Simulation summary

TeSeO in P2_1/m by HSE06 + spin-orbit coupling -> undoped Seebeck coefficient (best conducting, 900 K) -891 μV/K, undoped Seebeck coefficient (second, 900 K) -394 μV/K, undoped Seebeck coefficient (third, 900 K) 578 μV/K